Computed values

Ag2GeSe4Sr in No. 23, holes by HSE06 with spin–orbit coupling => Seebeck coefficient at 300 K (doping 1e+18 per cm³) 362 μV/K, Seebeck coefficient at 300 K (doping 1e+19 per cm³) 177 μV/K, Seebeck coefficient at 300 K (doping 1e+20 per cm³) 52 μV/K
Bi2CaO6Zr in No. 146, electrons by HSE06 with spin–orbit coupling => Seebeck coefficient at 300 K (doping 1e+18 per cm³) -573 μV/K, Seebeck coefficient at 300 K (doping 1e+19 per cm³) -376 μV/K, Seebeck coefficient at 300 K (doping 1e+20 per cm³) -186 μV/K, Seebeck coefficient at 300 K (doping 1e+21 per cm³) -50 μV/K
SrF4 in C2/m, electrons by r²SCAN with spin–orbit coupling (remark: The electrons are so heavy that they may hop rather than move in bands, which the calculation assumes) => Seebeck coefficient at 300 K (doping 1e+18 per cm³) -876 μV/K, Seebeck coefficient at 300 K (doping 1e+19 per cm³) -678 μV/K, Seebeck coefficient at 300 K (doping 1e+20 per cm³) -480 μV/K, Seebeck coefficient at 300 K (doping 1e+21 per cm³) -281 μV/K
BeTe2Zn in No. 115, holes by r²SCAN with spin–orbit coupling => Seebeck coefficient at 300 K (doping 1e+18 per cm³) 374 μV/K, Seebeck coefficient at 300 K (doping 1e+19 per cm³) 203 μV/K, Seebeck coefficient at 300 K (doping 1e+20 per cm³) 98 μV/K, Seebeck coefficient at 300 K (doping 1e+21 per cm³) 29 μV/K
GaO3Sc in No. 194, electrons by r²SCAN with spin–orbit coupling => Seebeck coefficient at 300 K (doping 1e+18 per cm³) -371 μV/K, Seebeck coefficient at 300 K (doping 1e+19 per cm³) -183 μV/K, Seebeck coefficient at 300 K (doping 1e+20 per cm³) -58 μV/K
MgCd2Se2S in Cmc21, holes by r²SCAN with spin–orbit coupling => Seebeck coefficient at 300 K (doping 1e+18 per cm³) 551 μV/K, Seebeck coefficient at 300 K (doping 1e+19 per cm³) 356 μV/K, Seebeck coefficient at 300 K (doping 1e+20 per cm³) 181 μV/K, Seebeck coefficient at 300 K (doping 1e+21 per cm³) 57 μV/K
Na4O4Si in No. 2, electrons by HSE06 with spin–orbit coupling => Seebeck coefficient at 300 K (doping 1e+18 per cm³) -398 μV/K, Seebeck coefficient at 300 K (doping 1e+19 per cm³) -208 μV/K, Seebeck coefficient at 300 K (doping 1e+20 per cm³) -65 μV/K
Ba3B6O11F2 in P21, electrons by r²SCAN with spin–orbit coupling => Seebeck coefficient at 300 K (doping 1e+18 per cm³) -444 μV/K, Seebeck coefficient at 300 K (doping 1e+19 per cm³) -251 μV/K, Seebeck coefficient at 300 K (doping 1e+20 per cm³) -90 μV/K, Seebeck coefficient at 300 K (doping 1e+21 per cm³) -20 μV/K
Mg2O5Te in No. 15, holes by r²SCAN with spin–orbit coupling => Seebeck coefficient at 300 K (doping 1e+18 per cm³) 712 μV/K, Seebeck coefficient at 300 K (doping 1e+19 per cm³) 513 μV/K, Seebeck coefficient at 300 K (doping 1e+20 per cm³) 315 μV/K, Seebeck coefficient at 300 K (doping 1e+21 per cm³) 123 μV/K
AlBCu2S4 in No. 82, holes by HSE06 with spin–orbit coupling => Seebeck coefficient at 300 K (doping 1e+18 per cm³) 586 μV/K, Seebeck coefficient at 300 K (doping 1e+19 per cm³) 391 μV/K, Seebeck coefficient at 300 K (doping 1e+20 per cm³) 222 μV/K, Seebeck coefficient at 300 K (doping 1e+21 per cm³) 111 μV/K
LaS6Sc3 in No. 11, holes by r²SCAN with spin–orbit coupling (remark: The undoped crystal's own electrons and holes change the coefficient by 10 μV/K or more up to 10¹⁸ per cm³ at 900 K, and the second set's often at heavier doping and lower temperature too. Those values hang on the gap, and on giving electrons and holes the same relaxation time. r2SCAN usually makes a gap too narrow. HSE06 gives these bands a gap of 1.45 eV) => Seebeck coefficient at 300 K (doping 1e+18 per cm³) 446 μV/K, Seebeck coefficient at 300 K (doping 1e+19 per cm³) 253 μV/K, Seebeck coefficient at 300 K (doping 1e+20 per cm³) 93 μV/K
Ba5P2O2 in Ima2, holes by r²SCAN with spin–orbit coupling => Seebeck coefficient at 300 K (doping 1e+18 per cm³) 648 μV/K, Seebeck coefficient at 300 K (doping 1e+19 per cm³) 450 μV/K, Seebeck coefficient at 300 K (doping 1e+20 per cm³) 252 μV/K, Seebeck coefficient at 300 K (doping 1e+21 per cm³) 65 μV/K